Within hybrid DFT (HSE06), Sc2(CN2)3 (C2/m) is found to have an electronic dielectric constant of 4.82, a refractive index n of 2.19, a n_max − n_min of 0.808, a sub-gap reflectivity R of 0.140 and an αe of 16.1 Å³ per formula unit.
Sr2CaSnTe4 (P2/m) was studied in DFT (PBEsol), where its lowest optical phonon frequency at Γ (imaginary shown as negative) equals 43.08 cm⁻¹, its average electronic part of the relative permittivity equals 8.665, its isotropic average of the lattice thermal conductivity tensor at 300 K equals 3.750 W/m·K, its Tr(κL)/3 at 300 K with zero isotopic mass variance equals 3.809 W/m·K and its long-wavelength refractive index n∞ averaged over polarisation directions equals 2.944.
Within DFT (r2SCAN), GdTc4Ge2 (Cmmm) is found to have a main component Vzz of the EFG tensor at Gd of -8.45 ×10²¹ V/m², an EFG asymmetry (Gd) of 0.15, a Gd quadrupolar coupling constant CQ (absolute value) of 260 MHz, a maximum gadolinium nuclear quadrupole resonance (NQR) frequency of 130 MHz, a main component Vzz of the EFG tensor at Ge of 5.13 ×10²¹ V/m² and an EFG asymmetry (Ge) of 0.00.
Pd4Pt3Cu2 (C2/m) was studied in DFT (r2SCAN), where its ρλ along the worst axis equals 14.4 ×10⁻¹⁶ Ω m².